First-principles data

crystal  space group  case  theory  remark  Seebeck coefficient (1e+18 cm⁻³ doping, 600 K) [μV/K]  Seebeck coefficient (1e+19 cm⁻³ doping, 600 K) [μV/K]  Seebeck coefficient (1e+20 cm⁻³ doping, 600 K) [μV/K]  Seebeck coefficient (1e+21 cm⁻³ doping, 600 K) [μV/K]
AlAsS3  C2/m, No. 12  hole carriers  r²SCAN + SOC  The undoped crystal's own electrons and holes change the coefficient by 10 μV/K or more up to 10¹⁸ per cm³ at 900 K, and the second set's often at heavier doping and lower temperature too. Those values hang on the gap, and on giving electrons and holes the same relaxation time. r2SCAN usually makes a gap too narrow. HSE06 gives these bands a gap of 1.98 eV  711  513  314  117